Simulation summary

Sr2PdCmO6 (P21/c)
functional: DFT-r2SCAN
energy above hull: 20 meV/atom
cohesive energy: 5.18 eV/atom
states at Fermi level: 0.40 per eV per atom
unenhanced Sommerfeld coefficient: 1.13 ×10⁻⁴ k_B/K per atom
density: 7.49 g/cm³
net moment: 6 μB per formula unit

PtMnF6 (#148)
functional: r²SCAN+U
isochoric heat capacity (50 K): 36.0 J/(mol K)
isochoric heat capacity (100 K): 84.0 J/(mol K)
isochoric heat capacity (200 K): 139.2 J/(mol K)
isochoric heat capacity (298 K): 164.8 J/(mol K)
isochoric heat capacity (600 K): 189.6 J/(mol K)
isochoric heat capacity (1000 K): 196.0 J/(mol K)

Hf5ZrC4 (C2/m)
functional: PBEsol, harmonic
ratio of the lowest phonon gap's upper edge to its lower (1 if there is no gap) by PBEsol: 1.83
zero-point energy by PBEsol: 58.4 meV per atom
vibrational entropy at 298 K by PBEsol: 237 J/(mol K)

Sc5Mg4Pt4 (I4/m)
functional: DFT-r2SCAN
energy above hull: 20 meV/atom
cohesive energy: 4.70 eV/atom
states at Fermi level: 0.74 per eV per atom
unenhanced Sommerfeld coefficient: 22.6 mJ/(mol K²)
density: 7.26 g/cm³
formation energy with spin-orbit coupling: -0.873 eV/atom

TiHf2Hg (#123)
functional: PBEsol+DMFT
electronic heat capacity coefficient γ: 10.404 mJ/(mol K²)

In2Te3O9 (#176)
functional: r²SCAN, harmonic, at constant volume
harmonic heat capacity at 298 K by r2SCAN: 273 J/(mol K)

AgPt9Mg2 (#123)
functional: DFT-r2SCAN
energy above hull: 20 meV/atom
cohesive energy: 5.21 eV/atom
states at Fermi level: 0.84 per eV per atom
unenhanced Sommerfeld coefficient: 23.8 mJ/(mol K²)
density: 17.26 g/cm³
formation energy with spin-orbit coupling: -0.395 eV/atom

Ni2PtAl3 (P3m1), +0.5% biaxial strain in the (10-10) plane
functional: PBEsol+DMFT
electronic heat capacity coefficient γ: 8.130 mJ/(mol K²)

delta′-Al3Li (#221)
functional: DFT-r2SCAN
energy above hull: 12 meV/atom
cohesive energy: 3.17 eV/atom
states at Fermi level: 0.30 per eV per atom
unenhanced Sommerfeld coefficient: 2.84 mJ/(mol K²)
density: 2.28 g/cm³

Ti3O4 (#139)
functional: r²SCAN, harmonic, at constant volume
harmonic heat capacity at 298 K by r2SCAN: 132.3 J/(mol K)

RhBaAs2 (#63)
functional: DFT-r2SCAN
energy above hull: 50 meV/atom
cohesive energy: 4.23 eV/atom
states at Fermi level: 0.45 per eV per atom
unenhanced Sommerfeld coefficient: 4.20 mJ/(mol K²)
density: 7.08 g/cm³

Ga13Rh2 (#2)
functional: DFT-r2SCAN
energy above hull: 92 meV/atom
cohesive energy: 3.35 eV/atom
states at Fermi level: 0.23 per eV per atom
unenhanced Sommerfeld coefficient: 8.2 mJ/(mol K²)
density: 7.09 g/cm³

Al2Pt5Mg (#139)
functional: DFT-r2SCAN
energy above hull: 5 meV/atom
cohesive energy: 5.58 eV/atom
states at Fermi level: 0.27 per eV per atom
unenhanced Sommerfeld coefficient: 5.12 mJ/(mol K²)
density: 14.76 g/cm³
formation energy with spin-orbit coupling: -0.885 eV/atom

Heusler InAu2Y
functional: DFT-r2SCAN
vibrational entropy (50 K): 48.4 J/(mol K)
vibrational entropy (100 K): 100.0 J/(mol K)
vibrational entropy (200 K): 163.6 J/(mol K)
vibrational entropy (298 K): 202.4 J/(mol K)
vibrational entropy (600 K): 271.2 J/(mol K)
vibrational entropy (1000 K): 322.0 J/(mol K)

Ir2RuCo2 (#12)
functional: DFT-r2SCAN
energy above hull: 113 meV/atom
cohesive energy: 5.91 eV/atom
states at Fermi level: 0.96 per eV per atom
unenhanced Sommerfeld coefficient: 11.35 mJ/(mol K²)
density: 15.66 g/cm³
formation energy with spin-orbit coupling: 0.078 eV/atom

Pd2ThSi2 (#139)
functional: DFT-r2SCAN
isochoric heat capacity (50 K): 41.5 J/(mol K)
isochoric heat capacity (100 K): 76.5 J/(mol K)
isochoric heat capacity (200 K): 106.0 J/(mol K)
isochoric heat capacity (298 K): 115.5 J/(mol K)
isochoric heat capacity (600 K): 122.0 J/(mol K)
isochoric heat capacity (1000 K): 124.0 J/(mol K)

MgMn2Ni9 (P4/mmm)
functional: DFT-r2SCAN
energy above hull: 38 meV/atom
cohesive energy: 4.31 eV/atom
states at Fermi level: 0.54 per eV per atom
unenhanced Sommerfeld coefficient: 15.4 mJ/(mol K²)
density: 8.09 g/cm³

HfO2 (#137), P = 2.5 GPa
functional: DFT-PBEsol
entropy at 298.15 K: 59.37 J/(mol K)
observed: HfO2 (phase not stated) at ambient pressure: standard entropy = 59.3 J/(mol K) (298 K)

tetragonal CuMnAs
functional: DFT-r2SCAN
energy above hull: 54 meV/atom
cohesive energy: 3.57 eV/atom
states at Fermi level: 0.13 per eV per atom
unenhanced Sommerfeld coefficient: 0.93 mJ/(mol K²)
density: 7.09 g/cm³

MgAgAu4Zn2 (R-3m)
functional: DFT-r2SCAN
energy above hull: 28 meV/atom
cohesive energy: 2.93 eV/atom
states at Fermi level: 0.25 per eV per atom
unenhanced Sommerfeld coefficient: 4.72 mJ/(mol K²)
density: 13.2 g/cm³
formation energy with spin-orbit coupling: -0.275 eV/atom

LaNiGa3 (I-4m2)
functional: DFT-r2SCAN
energy above hull: 71 meV/atom
cohesive energy: 4.01 eV/atom
states at Fermi level: 0.45 per eV per atom
unenhanced Sommerfeld coefficient: 5.35 mJ/(mol K²)
density: 7.26 g/cm³

Tl2Se5 (#87)
functional: DFT-PBEsol
lowest optical phonon at the zone centre (negative if imaginary): 22.86 cm⁻¹
mean linear thermal expansion coefficient at 300 K: 11.39 10⁻⁶/K
thermal expansion coefficient across the c axis at 300 K: 12.89 10⁻⁶/K
thermal expansion coefficient along the c axis at 300 K: 8.385 10⁻⁶/K
mean Grüneisen parameter at 300 K: 0.458
heat capacity at constant pressure at 300 K: 170.66 J/(mol K)

V2MgO6 (#12)
functional: DFT-PBEsol
lowest optical phonon at the zone centre (negative if imaginary): 93.68 cm⁻¹
mean linear thermal expansion coefficient at 300 K: 13.71 10⁻⁶/K
mean Grüneisen parameter at 300 K: 0.456
heat capacity at constant pressure at 300 K: 164.07 J/(mol K)
entropy at 298.15 K: 170.73 J/(mol K)
observed: heat capacity = 165.5 J/(mol K) (295.95 K), standard entropy = 160.7 J/(mol K) (298 K)

Hf2CoSi2 (C2/m)
functional: PBEsol+DMFT
electronic heat capacity coefficient γ: 8.685 mJ/(mol K²)

Pd2NiSb2 (#72)
functional: DFT-r2SCAN
energy above hull: 1 meV/atom
cohesive energy: 3.96 eV/atom
states at Fermi level: 0.41 per eV per atom
unenhanced Sommerfeld coefficient: 4.80 mJ/(mol K²)
density: 9.59 g/cm³
formation energy with spin-orbit coupling: -0.362 eV/atom

Co8TiY3 (#160)
functional: PBEsol+DMFT
electronic heat capacity coefficient γ: 45.98 mJ/(mol K²)

CuSrSb (#109)
functional: r²SCAN+rVV10
energy above hull: 59 meV/atom
cohesive energy: 3.73 eV/atom
states at Fermi level: 0.17 per eV per atom
unenhanced Sommerfeld coefficient: 1.23 mJ/(mol K²)
density: 5.84 g/cm³
formation energy with spin-orbit coupling: -0.770 eV/atom

chalcopyrite MgSiAs2
functional: DFT-r2SCAN
volume at 300 K: 23.55 Å³/atom
density at 300 K: 3.57 g/cm³
static bulk modulus: 65 GPa
bulk modulus at 0 K: 64 GPa
bulk modulus at 300 K: 63 GPa
heat capacity at constant pressure at 300 K: 88.8 J/(mol K)

PdIrSb4 (#14)
functional: DFT-r2SCAN
energy above hull: 69 meV/atom
cohesive energy: 3.91 eV/atom
states at Fermi level: 0.49 per eV per atom
unenhanced Sommerfeld coefficient: 6.96 mJ/(mol K²)
density: 9.55 g/cm³
formation energy with spin-orbit coupling: -0.338 eV/atom

ZrW2 (Fd-3m)
functional: DFT-r2SCAN
vibrational entropy (50 K): 7.2 J/(mol K)
vibrational entropy (100 K): 30.9 J/(mol K)
vibrational entropy (200 K): 71.7 J/(mol K)
vibrational entropy (298 K): 99.3 J/(mol K)
vibrational entropy (600 K): 150.3 J/(mol K)
vibrational entropy (1000 K): 188.1 J/(mol K)

MoWCrPdN (Pmmm)
functional: PBEsol+DMFT
electronic heat capacity coefficient γ: 18.025 mJ/(mol K²)

SnPdTe3S (Cm)
functional: PBEsol+DMFT
electronic heat capacity coefficient γ: 5.928 mJ/(mol K²)